DFT results

| crystal | space group | functional | remark | result |
|---|---|---|---|---|
| Eu2AlF7 (europium aluminum fluoride) | P-1, triclinic | DFT-PBE | - | magnetic moment 14.0 μB/formula unit |
| rubidium hexafluorosilicate | Fm-3m, cubic | DFT-r2SCAN | - | magnetic moment 0.00 μB/formula unit |
| CaMg2F6 (calcium magnesium fluoride) | P-31m, trigonal | DFT-HSE06 | - | total magnetic moment 0.00 μB/formula unit |
| MnFeCo20Ni2 intermetallic | Amm2, orthorhombic | DFT-HSE06 | another spin order may be lower | net magnetic moment 44.22 μB per formula unit |
| Mg5O4(OH)2 | R-3m, rhombohedral | r2SCAN+rVV10 | - | total magnetic moment 0.00 μB per formula unit |
| Ru2AlB2 | Cmmm | DFT-PBE | - | total spin moment 0.00 μB per formula unit |
| W2Co3Si Laves phase | - | DFT-r2SCAN | the magnetic order is undecided | total magnetic moment 0.81 μB/formula unit |
| CsMn4As3 | P4/mmm | r2SCAN+rVV10 | - | magnetic moment 0.00 μB/formula unit |
| MgWSiO6 | P312, trigonal | DFT-r2SCAN | - | magnetic moment 0.00 μB per formula unit |
| CuMoS2 (copper molybdenum sulfide) | F-43m, cubic | r2SCAN+rVV10 | - | net magnetic moment 0.00 μB per formula unit |
| Sn2VMo2Te10 | P-3m1 | DFT (LDA) | another spin order may be lower | total spin moment per formula unit 1.27 μB |
| ZrNbTc intermetallic | I4mm, tetragonal | DFT-r2SCAN | - | net magnetic moment 0.00 μB per formula unit |
| Ac2Cu2Se | R-3m | DFT-r2SCAN | - | total magnetic moment 0.00 μB/formula unit |
| Cd2InFeO5 (cadmium indium iron oxide) | P6_3/mmc, hexagonal | DFT-r2SCAN | another spin order may be lower | magnetic moment 4.99 μB/formula unit |
| CaNi2SiAs | I4mm | DFT-r2SCAN | - | magnetic moment 0.00 μB per formula unit |
| SrMg2N2 (strontium magnesium nitride) | P6_3/mmc, hexagonal | DFT-HSE06 | - | net magnetic moment 0.00 μB per formula unit |
| Rb2CdPuSe4 (rubidium cadmium plutonium selenide) | P2/m, monoclinic | r2SCAN+rVV10 | - | net moment 0.00 μB/formula unit |
| La2MnHfO6 (lanthanum manganese hafnium oxide) | P2_1/c, monoclinic | r2SCAN+U | - | magnetic moment 0.00 μB per formula unit |
| SrSiP2 | P2_12_12_1, orthorhombic | r2SCANh | - | total spin moment 0.00 μB per formula unit |
| Au2MnF6 (gold manganese fluoride) | C2/m, monoclinic | optB86b-vdW | another spin order may be lower | total spin moment 2.97 μB per formula unit |
| Cr10MnCu intermetallic | C2/m, monoclinic | r2SCAN+rVV10 | doubtful; another spin order may be lower | net magnetic moment 11.75 μB per formula unit |
| Ba16GdSc14AlO40 | Pm | DFT-r2SCAN | the magnetic order is undecided | total magnetic moment 7.00 μB per formula unit |
| MgCoSi2O6 | C2/c, monoclinic | r2SCAN+U | - | magnetic moment 0.00 μB per formula unit |
| Fe11TiO16 (iron titanium oxide) | Pnnm, orthorhombic | r2SCAN+U | - | net moment 10.00 μB/formula unit |
| B25C6N25 | Cm, monoclinic | DFT-HSE06 | - | total spin moment 0.00 μB/formula unit |
| NiFe7B4 | Cmm2 | DFT-r2SCAN | another spin order may be lower | magnetic moment 16.19 μB per formula unit |
| HfZrVN3 (hafnium zirconium vanadium nitride) | Imm2, orthorhombic | DFT-PBEsol | another spin order may be lower | magnetic moment 1.17 μB/formula unit |
| Ce3Co3As4 (cerium cobalt arsenide) | I-43d, cubic | DFT-PBE | - | total spin moment 1.91 μB per formula unit |
| Hf2ZrMoO8 (hafnium zirconium molybdenum oxide) | P-42m, tetragonal | DFT-r2SCAN | another spin order may be lower | magnetic moment per formula unit 2.00 μB |
| LiBi3O6 (lithium bismuth oxide) | R3, rhombohedral | r2SCANh | - | net magnetic moment 0.00 μB per formula unit |
| CuCr2O6 (copper chromium oxide) | P-1, triclinic | r2SCAN+U | - | magnetic moment per formula unit 0.00 μB |
| Sn3(PO4)F3 | R3, rhombohedral | DFT-PBE | - | total magnetic moment per formula unit 0.00 μB |